r2SCAN+rVV10 predicts that BiMg2BaSb (space group P3m1, #156) (temperature: 300 K) has a frequency at which the normalised accumulated lattice thermal conductivity for 100 nm crystallites reaches 50% of 52 cm⁻¹ and a frequency at which the normalised accumulated lattice thermal conductivity for 100 nm crystallites reaches 90% of 87 cm⁻¹.
r2SCAN predicts that half-Heusler ZrIrAs (space group F-43m) (at 300 K) has a frequency at which the normalised accumulated lattice thermal conductivity for 100 nm crystallites reaches 50% of 90 cm⁻¹ and a frequency at which the normalised accumulated lattice thermal conductivity for 100 nm crystallites reaches 90% of 169 cm⁻¹.
r2SCAN gives RbLuBeF6 (space group P21/m) (at 300 K) a frequency at which the normalised accumulated lattice thermal conductivity for 100 nm crystallites reaches 50% of 51 cm⁻¹ and a frequency at which the normalised accumulated lattice thermal conductivity for 100 nm crystallites reaches 90% of 241 cm⁻¹.
r2SCAN predicts that In2AlN3 (space group Cmc21) (at 300 K) has a frequency at which the normalised accumulated lattice thermal conductivity for 100 nm crystallites reaches 50% of 99 cm⁻¹ and a frequency at which the normalised accumulated lattice thermal conductivity for 100 nm crystallites reaches 90% of 174 cm⁻¹.
r2SCAN+rVV10 gives Sc4Te5S (space group C2/m, #12) (temperature: 300 K) a frequency at which the normalised accumulated lattice thermal conductivity for 100 nm crystallites reaches 50% of 52 cm⁻¹ and a frequency at which the normalised accumulated lattice thermal conductivity for 100 nm crystallites reaches 90% of 114 cm⁻¹.
r2SCAN+U gives MnCaP2O7 (space group P-1, #2) (temperature: 300 K) a frequency at which the normalised accumulated lattice thermal conductivity for 100 nm crystallites reaches 50% of 79 cm⁻¹ and a frequency at which the normalised accumulated lattice thermal conductivity for 100 nm crystallites reaches 90% of 264 cm⁻¹.
r2SCAN+rVV10 predicts that AlMn3Te6 (space group Pm, #6) (temperature: 300 K) has a frequency at which the normalised accumulated lattice thermal conductivity for 100 nm crystallites reaches 50% of 37 cm⁻¹ and a frequency at which the normalised accumulated lattice thermal conductivity for 100 nm crystallites reaches 90% of 75 cm⁻¹.
r2SCAN+rVV10 gives YbO2H2Cl (space group Pnma, #62) (temperature: 300 K) a frequency at which the normalised accumulated lattice thermal conductivity for 100 nm crystallites reaches 50% of 77 cm⁻¹.
r2SCAN+U gives SrCo3P4O14 (space group P21/c, #14) (temperature: 300 K) a frequency at which the normalised accumulated lattice thermal conductivity for 100 nm crystallites reaches 50% of 67 cm⁻¹ and a frequency at which the normalised accumulated lattice thermal conductivity for 100 nm crystallites reaches 90% of 193 cm⁻¹.
r2SCAN predicts that IrLaBa3O6 (space group R-3c, #167) (temperature: 600 K) has a frequency at which the normalised accumulated lattice thermal conductivity for 100 nm crystallites reaches 50% of 62 cm⁻¹ and a frequency at which the normalised accumulated lattice thermal conductivity for 100 nm crystallites reaches 90% of 149 cm⁻¹.
r2SCAN gives CaGa2S4 (space group Cccm) (at 300 K) a frequency at which the normalised accumulated lattice thermal conductivity for 100 nm crystallites reaches 50% of 73 cm⁻¹ and a frequency at which the normalised accumulated lattice thermal conductivity for 100 nm crystallites reaches 90% of 179 cm⁻¹.
r2SCAN predicts that NdAl3B4O12 (space group R32, #155) (temperature: 600 K) has a frequency at which the normalised accumulated lattice thermal conductivity for 100 nm crystallites reaches 50% of 133 cm⁻¹ and a frequency at which the normalised accumulated lattice thermal conductivity for 100 nm crystallites reaches 90% of 350 cm⁻¹.